Simulation summary

1. ordered Hg0.5Cd0.5Te in Pmn21, orthorhombic, tellurium-site fluorine (FTe), site 2a at 0 0.42 0.87, in the growth that favours it most: r2SCAN+rVV10 with HSE06 band edges formation energy with Fermi level at valence band top (charge +1) 0.90 eV, formation energy with Fermi level at valence band top (charge -1) 1.99 eV